1. moganite (SiO2) in C2/c, no. 15, aluminum-for-silicon substitution, frac. coords [0.17, 0.25, 0.15], Wyckoff symbol 8f: DD-RSH-CAM (remark: further charges may be stable) trap level Et − Ev (0/1−) 3.63 eV, trap depth Ec − Et (0/1−) 7.25 eV
2. θ-Al2O3 in C2/m, F on O's site next to F on O's site: HSE trap level Et − Ev (2+/0) 5.30 eV, trap depth Ec − Et (2+/0) 1.27 eV, trap level Et − Ev (0/1−) 6.16 eV, trap depth Ec − Et (0/1−) 0.41 eV, trap level Et − Ev (1−/2−) 6.46 eV, trap depth Ec − Et (1−/2−) 0.11 eV
3. amorphous AlN, C on N's site, mean over sites: HSE (remark: this method failed its lab check in oxides; a learned potential made the glass) trap level Et − Ev (2+/0) 1.07 eV, trap depth Ec − Et (2+/0) 2.45 eV, trap level Et − Ev (1+/1−) 1.42 eV, trap depth Ec − Et (1+/1−) 2.10 eV
4. Ga2SrO4 in P21/c, no. 14, interstitial gallium: r2SCAN with HSE06 band edges (remark: further charges may be stable) trap level Et − Ev (3+/1+) 2.88 eV, trap depth Ec − Et (3+/1+) 1.65 eV
5. a-Hf33.33O66.67, silver interstitial defect, site-to-site average: HSE (remark: this method failed its lab check; a learned potential made the glass) trap level Et − Ev (2+/1+) 0.78 eV, trap depth Ec − Et (2+/1+) 4.84 eV, trap level Et − Ev (1+/0) 4.46 eV, trap depth Ec − Et (1+/0) 1.15 eV
6. V2O5 in Pnma, no. 62, interstitial oxygen: HSE trap level Et − Ev (4+/2+) 0.27 eV, trap depth Ec − Et (4+/2+) 3.30 eV, trap level Et − Ev (2+/0) 2.36 eV, trap depth Ec − Et (2+/0) 1.20 eV
7. Hf2N2Se in P63/mmc, no. 194, chromium-for-hafnium substitution: r2SCAN with HSE06 band edges trap level Et − Ev (0/1−) 0.65 eV, trap depth Ec − Et (0/1−) 0.82 eV, trap level Et − Ev (1−/2−) 1.27 eV, trap depth Ec − Et (1−/2−) 0.20 eV
8. cation-ordered rock-salt NbLi3O4, lithium-site vacancy: r2SCAN with HSE06 band edges trap level Et − Ev (0/1−) 1.17 eV, trap depth Ec − Et (0/1−) 4.34 eV
9. ErCuS2 in Pnma, S vacancy, site 4c at 0.3 0.25 0.26: HSE (remark: further charges may be stable; 4f levels left out) trap level Et − Ev (2+/0) 1.26 eV, trap depth Ec − Et (2+/0) 1.40 eV
10. ScTeO3F in Pnna, no. 52, fluorine-site vacancy: HSE (remark: further charges may be stable) trap level Et − Ev (1+/1−) 3.43 eV, trap depth Ec − Et (1+/1−) 1.16 eV
11. ordered Hg0.5Cd0.5Te in P3m1, no. 156, lanthanum-for-mercury substitution: HSE trap level Et − Ev (1+/0) 0.61 eV, trap depth Ec − Et (1+/0) 0.00 eV
12. Ba2BO3Br in P-3m1, no. 164, boron-site vacancy: r2SCAN with HSE06 band edges trap level Et − Ev (2+/1+) 0.61 eV, trap depth Ec − Et (2+/1+) 4.27 eV, trap level Et − Ev (1+/0) 2.21 eV, trap depth Ec − Et (1+/0) 2.68 eV, trap level Et − Ev (0/1−) 2.23 eV, trap depth Ec − Et (0/1−) 2.66 eV
13. I-WCu2S4, phosphorus-for-sulfur substitution: HSE trap level Et − Ev (0/1−) 1.13 eV, trap depth Ec − Et (0/1−) 1.20 eV
14. Sc2NdNa3Te6 in C2/m, no. 12, fluorine-for-tellurium substitution, 8j site at (0.25, 0.18, 0.27): r2SCAN+rVV10 with HSE06 band edges (remark: 4f levels left out) trap level Et − Ev (1+/0) 1.49 eV, trap depth Ec − Et (1+/0) 0.03 eV
15. Si2N2O in Cmc21, no. 36, defect pair of an oxygen-on-nitrogen antisite and a hydrogen interstitial defect: PBE0 (remark: O_N–H_i(+2) is lower with its parts further apart) trap level Et − Ev (2+/0) 2.31 eV
16. ZrMg4N4 in P-1, no. 2, zirconium-on-magnesium antisite, 2i position, fractional coordinates 0.24, 0.55, 0.93: r2SCAN with HSE06 band edges (remark: further charges may be stable) trap level Et − Ev (2+/1+) 2.31 eV, trap depth Ec − Et (2+/1+) 0.10 eV, trap level Et − Ev (1+/0) 2.38 eV, trap depth Ec − Et (1+/0) 0.03 eV
17. Sr2GaSiP in P21/m, interstitial H: HSE (remark: further charges may be stable) trap level Et − Ev (1+/1−) 0.36 eV, trap depth Ec − Et (1+/1−) 0.08 eV
18. Al5As3S3 in Pmm2, no. 25, sulfur-site vacancy, 2h site at (0.5, 0.34, 0.27): DD-RSH-CAM trap level Et − Ev (2+/0) 1.12 eV, trap depth Ec − Et (2+/0) 1.55 eV, trap level Et − Ev (0/1−) 2.02 eV, trap depth Ec − Et (0/1−) 0.65 eV, trap level Et − Ev (1−/2−) 2.39 eV, trap depth Ec − Et (1−/2−) 0.28 eV
19. BaGe4O9 in P321, Al on Ge's site, site 1a at 0 0 0: HSE (remark: The perfect crystal gains by a distortion that a defect or a carrier set off in another calculation, so it is probably unstable at 0 K, and these numbers are for the undistorted form) trap level Et − Ev (0/1−) 0.99 eV, trap depth Ec − Et (0/1−) 4.25 eV
20. m-ZrO2, defect pair of a carbon-for-oxygen substitution and a fluorine-for-oxygen substitution: PBE0 trap level Et − Ev (5+/1−) 3.15 eV
21. BiInS3 in Pnma, interstitial Bi: HSE (remark: From another starting structure this defect rearranged the whole cell, so a lower form exists, its energies are upper limits, and its levels may be wrong) trap level Et − Ev (3+/1+) 1.61 eV, trap depth Ec − Et (3+/1+) 0.57 eV
22. PdSe2 in P21/c, no. 14, phosphorus-for-selenium substitution: DD-RSH-CAM trap level Et − Ev (1+/0) 0.05 eV, trap depth Ec − Et (1+/0) 1.02 eV, trap level Et − Ev (0/1−) 0.53 eV, trap depth Ec − Et (0/1−) 0.54 eV
23. wurtzite-derived WZn3N4, manganese-for-zinc substitution, Wyckoff site 4b, x = 0.25, y = 0.33, z = 0.5: r2SCAN with HSE06 band edges trap level Et − Ev (0/1−) 3.69 eV
24. BaMo4O8(PO4)2 in I-42m, K on Ba's site: HSE (remark: further charges may be stable) trap level Et − Ev (0/1−) 1.10 eV, trap depth Ec − Et (0/1−) 2.12 eV
25. AuNa2Sb in Cmcm, no. 63, sodium-site vacancy: HSE trap level Et − Ev (0/1−) 0.01 eV, trap depth Ec − Et (0/1−) 0.65 eV
26. Ga2CaSe4 in Fddd, no. 70, nitrogen-for-selenium substitution, 32h site at (0.0, 0.09, 0.25): HSE (remark: further charges may be stable) trap level Et − Ev (0/1−) 0.68 eV, trap depth Ec − Et (0/1−) 2.35 eV
27. double perovskite Ba2MgWO6 in Fm-3m, W vacancy: r2SCAN with HSE06 band edges trap level Et − Ev (2−/5−) 2.69 eV, trap depth Ec − Et (2−/5−) 1.63 eV
28. SnAl4O7 in Pmn21, no. 31, interstitial tin: r2SCAN with HSE06 band edges (remark: further charges may be stable) trap level Et − Ev (2+/1+) 1.93 eV, trap depth Ec − Et (2+/1+) 2.74 eV, trap level Et − Ev (1+/0) 2.97 eV, trap depth Ec − Et (1+/0) 1.70 eV
29. ordered Hf0.5Zr0.5O2 in Pc, no. 7, defect pair of a lanthanum-for-hafnium substitution and a tantalum-for-hafnium substitution, atomically ordered alloy: r²SCAN (remark: some electrons of La_Hf–Ta_Hf(-4) may be the host's own; some electrons of La_Hf–Ta_Hf(-5) may be the host's own; La_Hf–Ta_Hf(-5) may not be converged) trap level Et − Ev (4−/5−) 4.50 eV
30. InAgSeS in Cc, no. 9, fluorine-for-sulfur substitution: r2SCAN+rVV10 with HSE06 band edges (remark: further charges may be stable) trap level Et − Ev (1+/1−) 1.17 eV, trap depth Ec − Et (1+/1−) 0.05 eV
31. Cu6As4S9 in P1, interstitial H: r2SCAN with HSE06 band edges trap level Et − Ev (1+/1−) 0.37 eV, trap depth Ec − Et (1+/1−) 0.74 eV
32. monoclinic As2Se3 in P21/c, no. 14, nickel interstitial defect: DD-RSH-CAM (remark: further charges may be stable) trap level Et − Ev (2+/1+) 1.62 eV, trap depth Ec − Et (2+/1+) 0.62 eV